Calculated properties

wurtzite BeSe (P6$_{3}$mc, no. 186) / AM05 / volume of the conventional unit cell 67.83 Å³ / number of atoms in the cell 4